1. Mn2Ge in P63/mmc: r2SCAN incompressibility 87 GPa
2. TiTa2O8 in F222: r2SCAN V_avg (vs. Li, lower cutoff 0.05 V) 1.04 V, gravimetric Li capacity (0.05 V lower cut-off) 764 mAh/g, volumetric change when discharged against lithium to a 0.05 V cut-off 80 %
3. ordered ScSb0.2P0.8 in Immm: MACE-MPA-0 (machine-learned potential) incompressibility 89 GPa
4. Bi2Si2O7 in C2/m: PBEsol lowest Γ-point phonon frequency excluding acoustic modes (imaginary reported as negative) 58.65 cm-1, direction-averaged optical dielectric constant 4.306, n∞ (orientational average) 2.075
5. monoclinic Cr5Te8: r2SCAN+rVV10 n(Cr 3d) per atom summed over filled states 4.9, occupied Cr 3d band center relative to the Fermi level -2.06 eV, n(Te 5s) per atom summed over filled states 1.8, occupied Te 5s band center relative to the Fermi level -11.13 eV, n(Te 5p) per atom summed over filled states 4.4, occupied Te 5p band center relative to the Fermi level -2.75 eV
6. ilmenite NbNaO3: r2SCAN lowest Γ-point phonon frequency excluding acoustic modes (imaginary reported as negative) 165.6 cm-1, direction-averaged optical dielectric constant 3.746, n∞ (orientational average) 1.935, optical birefringence (extraordinary minus ordinary) -0.385
7. Ni6TaTi in P-6m2: r2SCAN n(Ti 3d) per atom summed over filled states 2.9, occupied Ti 3d band center relative to the Fermi level -2.86 eV, n(Ta 5d) per atom summed over filled states 4.1, occupied Ta 5d band center relative to the Fermi level -3.66 eV, n(Ni 3d) per atom summed over filled states 8.8, occupied Ni 3d band center relative to the Fermi level -2.44 eV
8. Rh2Co2Zr7 in Imm2: r2SCAN formation energy -0.3 eV atom⁻¹
9. BaSi6ON8 in Imm2, p-type carriers: r2SCAN+SOC S (300 K, doping 1e+18 cm⁻³) 665 uV/K, S (300 K, doping 1e+19 cm⁻³) 468 uV/K, S (300 K, doping 1e+20 cm⁻³) 283 uV/K, S (300 K, doping 1e+21 cm⁻³) 152 uV/K
10. Bi2Pd3S2 in C2/m: r2SCAN+SOC (remark: The undoped crystal's own electrons and holes change the coefficient by 10 μV/K or more up to 10²¹ per cm³ at 300 K, up to 10²¹ at 600 K and up to 10²¹ at 900 K, and the second set's often at heavier doping and lower temperature too. Those values, of which some even have their sign reversed, hang on the overlap, and on giving electrons and holes the same relaxation time. r2SCAN can close a real gap. HSE06 gives these bands no gap) intrinsic Seebeck coefficient along the direction of highest electrical conductivity at 300 K -4 uV/K, intrinsic Seebeck coefficient along the direction of highest electrical conductivity at 600 K -9 uV/K, intrinsic Seebeck coefficient along the direction of highest electrical conductivity at 900 K -14 uV/K, thermopower S at 300 K (undoped, direction of second-highest electrical conductivity) -10 uV/K, thermopower S at 600 K (undoped, direction of second-highest electrical conductivity) -17 uV/K, thermopower S at 900 K (undoped, direction of second-highest electrical conductivity) -22 uV/K
11. IrSbS in Pbca, point defect Se_S, growth conditions giving the lowest defect formation energy: r2SCAN with HSE06 band edges defect formation energy of the 0 charge state for EF at the valence band edge 0.11 eV
12. TaV3Pt4 in Pmm2: rSCAN DOS within ~0.2 eV of EF 0.692 states/eV per atom